Calculated properties

## LaIrSi3 (space group I4mm), -2% equibiaxial strain in (001)
DFT (PBEsol) results
(ρλ)_c: 20.41 10⁻¹⁶ Ω m²
total energy per atom referenced to zero strain: 10.61 meV atom⁻¹
half-trace of the in-plane stress tensor (compression negative): -4.932 GPa

## LaNi2P2 (space group I4/mmm)
DFT (PBEsol) results
(ρλ)_c: 12.47 10⁻¹⁶ Ω m²